compound  space group  method  remark  result
FeMnOS  R3m  WC  another spin order may be lower  magnetic moment per formula unit 7.06 μB
WCr<sub>2</sub>O<sub>4</sub>Cl<sub>4</sub>  I4<sub>1</sub>/amd  r2SCAN+U  -  net magnetic moment 0.00 μB per formula unit
Ni<sub>2</sub>CoFeMn<sub>2</sub>  P3m1  r2SCAN meta-GGA  another spin order may be lower  net magnetic moment 13.52 μB per formula unit
Ar<sub>4</sub>CsKSe  P-6m2  r2SCAN meta-GGA  -  total spin moment 0.00 μB per formula unit
TaRuSr<sub>2</sub>O<sub>6</sub>  P4/mmm  r2SCAN meta-GGA  -  magnetic moment 1.07 μB/formula unit
Ag8NbP7N16  P-4  r2SCANh  -  total magnetic moment per formula unit 0.00 μB
Ag<sub>3</sub>O  P-31m  r2SCAN+rVV10  -  total spin moment 0.00 μB per formula unit
AuCs<sub>5</sub>Se<sub>2</sub>  P4/nmm  r2SCAN meta-GGA  -  magnetic moment per formula unit 0.00 μB
Ca2RuRhO6  C2/m  r2SCAN meta-GGA  -  total magnetic moment per formula unit 0.00 μ_B
La2Pt2O7  Fd-3m  r2SCANh  -  magnetic moment 0.00 μB per formula unit
SnMn<sub>3</sub>  Fm-3m  HSE06 hybrid DFT  not the ground state  magnetic moment 12.41 μB per formula unit
CrTaTi  Cmmm  r2SCAN meta-GGA  -  net magnetic moment 0.8 μB/formula unit
IrRh<sub>9</sub>Co<sub>2</sub>  P4/mmm  r2SCAN meta-GGA  -  net magnetisation 0.00 μB per formula unit
YRhW3O12  R-3  r2SCAN meta-GGA  -  total spin moment 0.00 μB/formula unit
Pt<sub>4</sub>Cr  I4/m  MS0  not the ground state  total spin moment 2.67 μB per formula unit
NaNpO2(AsO4)  P-1  r2SCAN+U  -  net moment per formula unit 1.00 μB